r2SCAN with hybrid band edges predicts that a-Tm2O3 in contact with 4H-SiC (remark: a learned potential made the glass; this method failed a lab check: barrier for electrons; 4f levels left out) has an electron barrier of -0.057 eV. r2SCAN+rVV10 predicts that Rb4FeSe4 (P4_2/nmc) has a mean Bader charge (Rb) of 0.79 e, a mean Bader charge (Fe) of 0.97 e and a mean Bader charge (Se) of -1.04 e. DFT-r2SCAN gives Lu5Pb3 (10-12) (P6_3/mcm) a work function of 3.7 eV. N12 gives CoAu5 (Cmmm) (remark: not the ground state) a calculated band gap of 0.0 eV. DFT-r2SCAN gives Hf5Ge4 (P2_1/c) a volume of 19 Å³ per atom. r2SCAN+rVV10 predicts that Mg3MnTe4 (P-4m2) has a net magnetic moment of 0.0 μB per atom. r2SCAN+rVV10 with HSE06 band edges gives the Zn(10-10)–single-layer MoSSe (Se side down) interface (remark: this method failed a lab check: a barrier's change between two contacts, against spectra) an electron barrier of 0.817 eV and a hole barrier of 1.13 eV. r2SCAN+U gives Cu3TiO4 (P2/m) an elastic constant (C46) of 4.0 GPa. DFT-r2SCAN predicts that Ge on the As site (GeAs) (next to 4 Ga) in Ga5Al3N6As2 (P3m1) (on 1 of 6 sublattice sites) (remark: doubtful) has a substitution energy of 0.3 eV. DFT-r2SCAN predicts that MgGeTeO6 (P-31c) has a formation energy of -1.8 eV per atom. PET-OMAD-S+D3(BJ) (machine-learned potential) gives Al2InGa2As5 (Cm) (under biaxial strain of -2.4% in the (010) plane) an energy relative to the unstrained cell of 11.28 meV/atom and a mean in-plane stress, positive in tension of -3.289 GPa. DFT-r2SCAN gives Y3AuGa3 (C2/m) a mean Bader basin volume (Y) of 17.2 Å³, a mean Bader basin volume (Au) of 28.0 Å³ and a mean Bader basin volume (Ga) of 26.0 Å³.